DFT results

| Formula | Space group | System | Functional | Remark | Result |
|---|---|---|---|---|---|
| ThCuPO | P4/nmm | holes | r²SCAN + spin-orbit coupling | The undoped crystal's own electrons and holes change the coefficient by 10 μV/K or more up to 10²⁰ per cm³ at 300 K, up to 10²⁰ at 600 K and up to 10²⁰ at 900 K, and the second set's often at heavier doping and lower temperature too. Those values, of which some even have their sign reversed, hang on the overlap, and on giving electrons and holes the same relaxation time. r2SCAN can close a real gap | Seebeck coefficient α for a doping density of 1e+19/cm³ at 600 K 4 μV K⁻¹; Seebeck coefficient α for a doping density of 1e+20/cm³ at 600 K 42 μV K⁻¹; Seebeck coefficient α for a doping density of 1e+21/cm³ at 600 K 44 μV K⁻¹ |
| C<sub>10</sub>H<sub>14</sub>Cl<sub>2</sub>N<sub>10</sub>O | #13 | - | r²SCAN+rVV10 | - | E above hull 119 meV atom⁻¹; cohesive energy E<sub>c</sub> 4.68 eV per atom; crystallographic density D<sub>x</sub> 1.66 g cm⁻³ |